Computed values

HSE gives a random alloy of As₂S₂.₈₃₃O₀.₁₆₇ (P2₁/c, #14) a theoretical band gap of 2.80 eV.